Pd<sub>2</sub>InGa [P4/mmm]
functional: HSE06
unit cell volume: 64.11 Å³
number of atoms in the cell: 4